Within r²SCAN+rVV10, Y6As5 (C2/m) is found to have an interband imaginary permittivity ε″ at 0.5 eV of 15, an interband imaginary permittivity ε″ at 0.75 eV of 13, an interband imaginary permittivity ε″ at 1 eV of 11, an interband imaginary permittivity ε″ at 1.25 eV of 6.8, an interband imaginary permittivity ε″ at 1.5 eV of 5.2 and an interband imaginary permittivity ε″ at 2 eV of 9.0. monoclinic Ga$_{7}$Ca (C2/m, No. 12) was studied in r2SCAN, where its interband imaginary permittivity ε″ at 0.5 eV equals 105, its interband imaginary permittivity ε″ at 0.75 eV equals 77, its interband imaginary permittivity ε″ at 1 eV equals 58, its interband imaginary permittivity ε″ at 1.25 eV equals 47, its interband imaginary permittivity ε″ at 1.5 eV equals 47 and its interband imaginary permittivity ε″ at 2 eV equals 43. Within r2SCAN, orthorhombic AlZnSc (Immm, No. 71) is found to have an interband imaginary permittivity ε″ at 0.5 eV of 28, an interband imaginary permittivity ε″ at 0.75 eV of 21, an interband imaginary permittivity ε″ at 1 eV of 21, an interband imaginary permittivity ε″ at 1.25 eV of 23, an interband imaginary permittivity ε″ at 1.5 eV of 21 and an interband imaginary permittivity ε″ at 2 eV of 13. Within r²SCAN+rVV10, tetragonal Bi$_{2}$MnSr (I4/mmm, No. 139) is found to have an interband imaginary permittivity ε″ at 3 eV of 11 and an interband imaginary permittivity ε″ at 5 eV of 9.3. Within r2SCAN, orthorhombic AuSr (Pnma, No. 62) is found to have an interband imaginary permittivity ε″ at 3 eV of 5.4 and an interband imaginary permittivity ε″ at 5 eV of 4.4. Mn11Si5 (Pm-3m) was studied in r2SCAN, where its interband imaginary permittivity ε″ at 3 eV equals 24 and its interband imaginary permittivity ε″ at 5 eV equals 8.1. monoclinic Ga$_{2}$In$_{6}$Ag (C2/m, No. 12) was studied in r2SCAN, where its interband imaginary permittivity ε″ at 0.5 eV equals 185, its interband imaginary permittivity ε″ at 0.75 eV equals 131, its interband imaginary permittivity ε″ at 1 eV equals 82, its interband imaginary permittivity ε″ at 1.25 eV equals 56, its interband imaginary permittivity ε″ at 1.5 eV equals 38 and its interband imaginary permittivity ε″ at 2 eV equals 19. trigonal Ga$_{2}$Pd$_{4}$Mg$_{3}$ (P$\bar{3}$m1, No. 164) was studied in r2SCAN, where its interband imaginary permittivity ε″ at 3 eV equals 7.7 and its interband imaginary permittivity ε″ at 5 eV equals 6.3. Within r2SCAN, La4C2N5 (C2/m) is found to have an interband imaginary permittivity ε″ at 0.5 eV of 5.4, an interband imaginary permittivity ε″ at 0.75 eV of 7.0, an interband imaginary permittivity ε″ at 1 eV of 5.9, an interband imaginary permittivity ε″ at 1.25 eV of 5.1, an interband imaginary permittivity ε″ at 1.5 eV of 6.6 and an interband imaginary permittivity ε″ at 2 eV of 5.0. Sr3AuAl3Si2 (P-62m) was studied in r2SCAN, where its interband imaginary permittivity ε″ at 3 eV equals 18 and its interband imaginary permittivity ε″ at 5 eV equals 4.7. tetragonal AlAg$_{2}$Pd$_{2}$ (I4/mmm, No. 139) was studied in r2SCAN, where its interband imaginary permittivity ε″ at 3 eV equals 6.4 and its interband imaginary permittivity ε″ at 5 eV equals 5.4. orthorhombic Zn$_{3}$Cu$_{3}$Ni$_{2}$ (Pmmm, No. 47) was studied in r2SCAN, where its interband imaginary permittivity ε″ at 0.5 eV equals 81, its interband imaginary permittivity ε″ at 0.75 eV equals 38, its interband imaginary permittivity ε″ at 1 eV equals 22, its interband imaginary permittivity ε″ at 1.25 eV equals 16, its interband imaginary permittivity ε″ at 1.5 eV equals 14 and its interband imaginary permittivity ε″ at 2 eV equals 20. Within r2SCAN, orthorhombic Cu$_{4}$ZrHf$_{2}$Ge$_{4}$ (Immm, No. 71) is found to have an interband imaginary permittivity ε″ at 0.5 eV of 43, an interband imaginary permittivity ε″ at 0.75 eV of 26, an interband imaginary permittivity ε″ at 1 eV of 26, an interband imaginary permittivity ε″ at 1.25 eV of 20, an interband imaginary permittivity ε″ at 1.5 eV of 17 and an interband imaginary permittivity ε″ at 2 eV of 19. tetragonal CuNi$_{3}$Ca$_{2}$P$_{4}$ (P$\bar{4}$m2, No. 115) was studied in r2SCAN, where its interband imaginary permittivity ε″ at 3 eV equals 7.3 and its interband imaginary permittivity ε″ at 5 eV equals 9.0. orthorhombic Rh$_{3}$Ni$_{3}$Ta$_{2}$ (Pmmm, No. 47) was studied in r2SCAN, where its interband imaginary permittivity ε″ at 3 eV equals 31 and its interband imaginary permittivity ε″ at 5 eV equals 9.5. Within r²SCAN+rVV10, rhombohedral Y$_{3}$CaSr$_{3}$Se$_{8}$ (R$\bar{3}$m, No. 166) is found to have an interband imaginary permittivity ε″ at 0.5 eV of 0.19, an interband imaginary permittivity ε″ at 0.75 eV of 0.04, an interband imaginary permittivity ε″ at 1 eV of 0.22, an interband imaginary permittivity ε″ at 1.25 eV of 0.80, an interband imaginary permittivity ε″ at 1.5 eV of 0.30 and an interband imaginary permittivity ε″ at 2 eV of 0.10. Within r2SCAN, orthorhombic Au$_{2}$PdMg$_{8}$ (Immm, No. 71) is found to have an interband imaginary permittivity ε″ at 3 eV of 9.6 and an interband imaginary permittivity ε″ at 5 eV of 2.5. Within r2SCAN, monoclinic Nb$_{4}$CS$_{5}$ (C2/m, No. 12) is found to have an interband imaginary permittivity ε″ at 0.5 eV of 5.1, an interband imaginary permittivity ε″ at 0.75 eV of 7.5, an interband imaginary permittivity ε″ at 1 eV of 9.6, an interband imaginary permittivity ε″ at 1.25 eV of 13, an interband imaginary permittivity ε″ at 1.5 eV of 14 and an interband imaginary permittivity ε″ at 2 eV of 19. Within r2SCAN, tetragonal Pd$_{2}$Mg$_{4}$Ba (P4$_{2}$/mnm, No. 136) is found to have an interband imaginary permittivity ε″ at 3 eV of 7.4 and an interband imaginary permittivity ε″ at 5 eV of 2.6. Within r2SCAN, tetragonal AgIrSc$_{2}$C (P4/mmm, No. 123) is found to have an interband imaginary permittivity ε″ at 0.5 eV of 36, an interband imaginary permittivity ε″ at 0.75 eV of 44, an interband imaginary permittivity ε″ at 1 eV of 29, an interband imaginary permittivity ε″ at 1.25 eV of 22, an interband imaginary permittivity ε″ at 1.5 eV of 17 and an interband imaginary permittivity ε″ at 2 eV of 17. Within r2SCAN, monoclinic NiTiP (P2$_{1}$/m, No. 11) is found to have an interband imaginary permittivity ε″ at 3 eV of 15 and an interband imaginary permittivity ε″ at 5 eV of 8.1. Within r2SCAN, L12 AlCu$_{3}$ is found to have an interband imaginary permittivity ε″ at 0.5 eV of 19, an interband imaginary permittivity ε″ at 0.75 eV of 3.7, an interband imaginary permittivity ε″ at 1 eV of 1.6, an interband imaginary permittivity ε″ at 1.25 eV of 1.0, an interband imaginary permittivity ε″ at 1.5 eV of 0.77 and an interband imaginary permittivity ε″ at 2 eV of 0.81. orthorhombic GaIn (Pmmn, No. 59) was studied in r2SCAN, where its interband imaginary permittivity ε″ at 3 eV equals 5.4 and its interband imaginary permittivity ε″ at 5 eV equals 0.98. Within r2SCAN, hexagonal Sn$_{2}$CuMg$_{3}$Y$_{3}$ (P$\bar{6}$2m, No. 189) is found to have an interband imaginary permittivity ε″ at 3 eV of 11 and an interband imaginary permittivity ε″ at 5 eV of 7.6. tetragonal AlGa$_{2}$PdY (I$\bar{4}$m2, No. 119) was studied in r2SCAN, where its interband imaginary permittivity ε″ at 0.5 eV equals 31, its interband imaginary permittivity ε″ at 0.75 eV equals 31, its interband imaginary permittivity ε″ at 1 eV equals 35, its interband imaginary permittivity ε″ at 1.25 eV equals 30, its interband imaginary permittivity ε″ at 1.5 eV equals 19 and its interband imaginary permittivity ε″ at 2 eV equals 14. Within r2SCAN, orthorhombic Al$_{3}$GaRu$_{4}$ (Pmmm, No. 47) is found to have an interband imaginary permittivity ε″ at 3 eV of 12 and an interband imaginary permittivity ε″ at 5 eV of 5.7. monoclinic Ga$_{3}$CuTi$_{2}$ (Cm, No. 8) was studied in r2SCAN, where its interband imaginary permittivity ε″ at 3 eV equals 15 and its interband imaginary permittivity ε″ at 5 eV equals 19. orthorhombic PtGd (Pnma, No. 62) was studied in r2SCAN, where its interband imaginary permittivity ε″ at 3 eV equals 15 and its interband imaginary permittivity ε″ at 5 eV equals 8.2. Within r2SCAN, tetragonal Ag$_{3}$Pd$_{4}$ (I4/mmm, No. 139) is found to have an interband imaginary permittivity ε″ at 0.5 eV of 47, an interband imaginary permittivity ε″ at 0.75 eV of 40, an interband imaginary permittivity ε″ at 1 eV of 30, an interband imaginary permittivity ε″ at 1.25 eV of 24, an interband imaginary permittivity ε″ at 1.5 eV of 21 and an interband imaginary permittivity ε″ at 2 eV of 17. La6Ge2Se3S (C2/m) was studied in r²SCAN+rVV10, where its interband imaginary permittivity ε″ at 3 eV equals 6.2 and its interband imaginary permittivity ε″ at 5 eV equals 7.4. tetragonal RuCaSb$_{2}$ (P4/nmm, No. 129) was studied in r2SCAN, where its interband imaginary permittivity ε″ at 0.5 eV equals 12, its interband imaginary permittivity ε″ at 0.75 eV equals 12, its interband imaginary permittivity ε″ at 1 eV equals 22, its interband imaginary permittivity ε″ at 1.25 eV equals 32, its interband imaginary permittivity ε″ at 1.5 eV equals 23 and its interband imaginary permittivity ε″ at 2 eV equals 13. Within r2SCAN, rhombohedral Ag$_{4}$Mg$_{2}$CaBa (R$\bar{3}$m, No. 166) is found to have an interband imaginary permittivity ε″ at 3 eV of 3.6 and an interband imaginary permittivity ε″ at 5 eV of 3.4.